First-principles data

Hf3V3GeSi2 [P-62m] was studied in r²SCAN, where its cell volume V equals 147.3 Å³ and its number of atoms in the cell equals 9.
Within PET-OMat-S (machine-learned potential), MnWPtNi [Pmmm] is found to have a unit cell volume (Z = 1) of 53.55 Å³.